Within DFT-r2SCAN, Pd3Sb (space group Pm-3m) is found to have a conventional cell volume of 65.12 Å³ and a number of atoms in the cell of 4.